When Nb₂W₂CN₂ in P1, triclinic is calculated with r2SCAN, the density of states within about 0.4 eV of the Fermi level is 0.313 states/eV per atom and the energy relative to the Imm2 order is -17.78 meV/atom. We ran HSE06 on orthorhombic URe₂ (under biaxial strain of +2% in the (001) plane) and found that its density of states within about 0.4 eV of the Fermi level is 0.925 states/eV per atom. We ran vdW-DF3-opt1 on a neutral vacant Hf site (site 4 of 4) in Hf₄CN₃ in C2/m, monoclinic (supercell of 48 atoms) and found that its density of states within about 0.4 eV of the Fermi level is 0.237 states/eV per atom. We ran LDA on Sc3CoRh2Pt6 in C2/m (-3.6% biaxial strain in the (001) plane) and found that its density of states within about 0.4 eV of the Fermi level is 0.892 states/eV per atom, its spin polarisation near the Fermi level is -13.11 % and its largest spin moment on one atom is 0.894 μB. We ran PBEsol on La2VIr4Si3 in P-4m2 (remark: doubtful: it relaxed to a cell whose proportions differ from the given one's by over 8%) and found that its density of states within about 0.4 eV of the Fermi level is 0.681 states/eV per atom, its spin polarisation near the Fermi level is -0.78 % and its largest spin moment on one atom is 0.139 μB. We ran r2SCAN on ordered MoGe₀.₅Si₁.₅ in P4/mmm, tetragonal and found that its density of states within about 0.4 eV of the Fermi level is 0.115 states/eV per atom. When Ge substituting for S in Cu3AsS4 in P-43m (1 in 16) is calculated with HSEsol (remark: doubtful: the average over energy may be far from the value at the Fermi level itself, and can even change the other way), the density of states within about 0.4 eV of the Fermi level is 0.201 states/eV per atom. We ran PBEsol on As substituting for Ir in Nb3Ir in Pm-3n (1 in 8) and found that its density of states within about 0.4 eV of the Fermi level is 0.773 states/eV per atom. We ran LDA on Au substituting for Ni in Ir2Ni in I4/mmm (1 in 9) and found that its density of states within about 0.4 eV of the Fermi level is 1.277 states/eV per atom. We ran BEEF-vdW on ordered Sr₀.₇₅Ca₀.₂₅Ag₂ in C2, monoclinic and found that its density of states within about 0.4 eV of the Fermi level is 0.396 states/eV per atom. We ran HSE12s on an Ag dopant on an Au site in Au₂Bi₃ in P6₃/mmc, hexagonal (1 out of 12) and found that its density of states within about 0.4 eV of the Fermi level is 0.337 states/eV per atom. We ran LDA on Ta4Nb3VC8 in P2/m and found that its density of states within about 0.4 eV of the Fermi level is 0.374 states/eV per atom. We ran mBEEF on FePd₅Sb in P4/mmm, tetragonal (uniaxially strained by -2.25% along [110]) and found that its density of states within about 0.4 eV of the Fermi level is 0.389 states/eV per atom and its largest spin moment on one atom is 3.574 μB. We ran HSE06 on Ba₃Sr₃Ir₃Al₂Ga in Cm, monoclinic (uniaxial ε_[010] = +1.6%, ε⊥ = 0) and found that its density of states within about 0.4 eV of the Fermi level is 0.670 states/eV per atom, its energy relative to the unstrained cell is 1.805 meV/atom and its uniaxial stress, positive in tension is 0.967 GPa. When V₁₂AlSn₃ in Fm3̄, cubic is calculated with HSE06, the density of states within about 0.4 eV of the Fermi level is 0.826 states/eV per atom, the highest zone-centre vibration of the computed cell is 402.9 cm⁻¹ and the energy of mixing from V3Sn and V3Al in the Pm-3n structure is -0.527 meV/atom. When a Ta dopant on a Ti site (site 1 of 2) in Ti₂MoC₃ in Pnma, orthorhombic (1 out of 16) is calculated with r2SCAN+rVV10, the density of states within about 0.4 eV of the Fermi level is 0.328 states/eV per atom.